First-principles data

At the r²SCAN level, cubic antiperovskite Sr3GeO (space group Pm-3m) shows a lowest optical phonon at the zone centre (negative if imaginary) of 70.16 cm⁻¹.